DFT results

[PET-OMat-S (machine-learned potential)] P2 Si1 Sr1 (I-42d): elastic constant C44 = 24.14 GPa, highest Gamma-point phonon wavenumber of the calculated cell = 470.5 cm-1, Poisson's ratio (Voigt–Reuss–Hill average) = 0.298, polycrystalline P-wave velocity = 5.149 km/s, transverse wave speed c_T in a polycrystalline solid = 2.761 km/s, elastic Debye temperature θ_D = 321.9 K
[r2SCAN with HSE06 band edges] crystalline Ti3ScN4 gate on a-ZrO2, with 7 O/nm² at the interface (remark: a learned potential made the glass; doubtful): p-type Schottky barrier height = 4.262 eV
[HSE] Ir2 V1 (C2/m): average volume per atom = 13.6 A^3/atom
[r2SCAN + SOC] Bi2 Mg6 N1 P1 (Fm-3m), free holes (remark: The undoped crystal's own electrons and holes change the coefficient by 10 μV/K or more up to 10¹⁸ per cm³ at 600 K and up to 10¹⁹ at 900 K, and the second set's often at heavier doping and lower temperature too. Those values hang on the gap, and on giving electrons and holes the same relaxation time. r2SCAN usually makes a gap too narrow. HSE06 gives these bands a gap of 0.61 eV): S (300 K, doping 1e+18 cm⁻³) = 379 uV/K, S (300 K, doping 1e+19 cm⁻³) = 192 uV/K, S (300 K, doping 1e+20 cm⁻³) = 64 uV/K, S (300 K, doping 1e+21 cm⁻³) = 41 uV/K
[r2SCAN+rVV10 with HSE06 band edges] Pt2 S6 Sn1 (C2/m), tin-on-sulfur antisite defect, 4i site at (0.32, 0, 0.42), under the growth conditions most favorable for the defect (remark: further charges may be stable): E_f(q = +1, E_F = E_VBM) = 1.43 eV, E_f(q = 0, E_F = E_VBM) = 2.08 eV, E_f(q = -1, E_F = E_VBM) = 3.23 eV
[GGA-PBEsol] N3 Ti1 W1 Zr1 (P-6), at the lattice parameters of TiNbWN3: ρ(300 K) = 28.6 μΩ-cm
[r²SCAN] SrPt2B2C (I4/mmm): unscreened Drude ħω_p = 3.69 eV, lowest unscreened intraband plasma energy over electric-field directions = 3.53 eV, lowest bulk plasmon energy = 17.08 eV, solar-weighted absorptance of an optically thick sample = 51 %, luminous transmittance T_lum for a 10 nm thin film = 26 %, hyperbolic window width = 0.00 eV
[r²SCAN] CaNi2Ga2B (P4/mmm): principal EFG component V_zz at the B site = 1.92 ×10²¹ V/m², B-site field-gradient asymmetry parameter = 0.00, magnitude of C_Q(B) = 1.88 MHz, frequency of the uppermost B NQR line = 0.942 MHz
[r2SCAN+rVV10] Ag2HgSnSe2S2 (Fmm2): centroid of the phonon DOS = 138 cm-1, T_D derived from the average phonon frequency = 265 K, largest phonon DOS gap = 45 cm-1, zero-point energy = 25.7 meV per atom, heat capacity per unit mass at constant volume and 298 K = 0.250 J/(g K)
[r2SCAN+rVV10] Bi2 Cu2 La1 O4 S2 (I4/mmm): magnitude of C_Q(S) = 5.98 MHz, frequency of the uppermost S NQR line = 2.99 MHz
[r²SCAN] O2 S1 Sr2 Te1 Zn2 (P3m1): number of electrons in occupied 5p states per Te atom = 5.2, centroid of the occupied Te 5p PDOS (E_VBM = 0) = -2.50 eV, number of electrons in occupied 3p states per S atom = 5.3, centroid of the occupied S 3p PDOS (E_VBM = 0) = -3.49 eV
[r²SCAN] B2 Ba2 O5 (P-1), at T = 300 K: median free path ℓ of the phonons that carry heat = 13 nm, median group speed of heat-conducting phonon modes = 2.4 km/s, median relaxation time of heat-carrying phonons = 5.9 ps
[r2SCAN+rVV10] Br6 Na1 Sb1 Sn1 (P4_2nm): principal EFG component V_zz at the Na site = 0.099 ×10²¹ V/m², Na-site field-gradient asymmetry parameter = 0.63, magnitude of C_Q(Na) = 0.248 MHz, frequency of the uppermost Na NQR line = 0.132 MHz, principal EFG component V_zz at the Sn site = -1.98 ×10²¹ V/m², Sn-site field-gradient asymmetry parameter = 0.15
[r2SCAN with HSE06 band edges] SrSnS3 (Pnma), Sn on S's site, site 4c at 0.47 0.25 0.1 (remark: further charges may be stable): (4+/2+) CTL above the VBM = 0.69 eV, (4+/2+) CTL below the CBM = 0.92 eV, (2+/+) CTL above the VBM = 0.91 eV, (2+/+) CTL below the CBM = 0.70 eV
[r²SCAN] O4 Te1 Zn1 (Pnc2): number of electrons in occupied 3d states per Zn atom = 9.9, centroid of the occupied Zn 3d PDOS (E_VBM = 0) = -4.21 eV, number of electrons in occupied 5s states per Te atom = 0.7, centroid of the occupied Te 5s PDOS (E_VBM = 0) = -10.32 eV, number of electrons in occupied 5p states per Te atom = 1.3, centroid of the occupied Te 5p PDOS (E_VBM = 0) = -6.21 eV
[r²SCAN] Ag1 Ir3 Sc4 (R-3m), (11-20) surface, thickness t = 9.1 Å: calculated energy gap = 0.00 eV